BAl2N3 [P-3m1] | PET-MAD-S 1.6 (machine-learned potential) | cell volume (Z = 1) 43.64 Å³ | volume per atom 7.274 Å³
YHfN2 [R-3m] | HSE06 | cell volume (hexagonal axes, 12 atoms) 153.5 Å³
orthorhombic ZnGeN2 [Pna2_1] | PBEsol | cell volume (16 atoms) 181.2 Å³
KTaAs2 [I-42d] | HSE06 | cell volume (Z = 4) 546.1 Å³
Cs2BrCl [P4/mmm] | PET-OMat-S (machine-learned potential) | cell volume 159.8 Å³ | number of formula units Z 1
SrPbCl6 [R-3m] | r²SCAN+D3(BJ) | cell volume (hexagonal axes, 24 atoms) 822.0 Å³
Sr2PtAu3Al4 [P-4m2] | r2SCAN | cell volume (10 atoms) 208.7 Å³
Ba4BeO3Te2 [P6_3/mmc] | r2SCAN | cell volume (Z = 2) 593.0 Å³
CsSrF3 [R-3c] | SevenNet-0 (machine-learned potential) | cell volume (hexagonal axes) 670.7 Å³ | number of atoms in the cell 30 | volume per atom 22.36 Å³
InAl2N3 [Cm] | PBEsol+D3(BJ) | cell volume (Z = 4) 286.1 Å³
Ge5SSe2Te2 [Cm] | PBEsol | cell volume 467.4 Å³ | number of formula units Z 2
La2NCl [R-3m] | r2SCAN | cell volume (hexagonal axes) 264.2 Å³ | number of formula units Z 3
ZrNbNiP [P2_1/m] | PBEsol | cell volume (Z = 2) 121.4 Å³ | volume per atom 15.18 Å³
ScRuB4 [Pbam] | r2SCAN | cell volume (Z = 4) 225.8 Å³
PbSn4S5 [I4/mmm] | PBEsol | cell volume 480.9 Å³ | number of atoms in the cell 20
Ti5Mo [P4/mmm] | r²SCAN+SOC | cell volume 101.3 Å³ | number of atoms in the cell 6